Simulation summary

crystal, symmetry, theory, remark, result
BaZn2Ti2O7, Imm2, r2SCAN, signs depend on the cell's orientation, second-harmonic coefficient (d32) -9.59 pm/V; second-harmonic coefficient (d31) -9.18 pm/V; second-harmonic coefficient (d33) 4.84 pm/V
Ag2O3, Fdd2, r2SCAN, signs depend on the cell's orientation, second-harmonic coefficient (d33) 98.7 pm/V; second-harmonic coefficient (d31) 79.3 pm/V; second-harmonic coefficient (d32) -36.7 pm/V
PtGaTaO6, P42nm, r2SCAN, signs depend on the cell's orientation, second-harmonic coefficient (d31) -6.91 pm/V; second-harmonic coefficient (d33) -0.39 pm/V
Ca2ZnSb2, Cmc2_1, r2SCAN, signs depend on the cell's orientation, second-harmonic coefficient (d33) -123 pm/V; second-harmonic coefficient (d31) -34.6 pm/V; second-harmonic coefficient (d32) -3.45 pm/V
Sn2B2O5, P1, r2SCAN, signs depend on the cell's orientation, second-harmonic coefficient (d14) 0.57 pm/V; second-harmonic coefficient (d32) 0.57 pm/V; second-harmonic coefficient (d23) -0.44 pm/V; second-harmonic coefficient (d31) 0.29 pm/V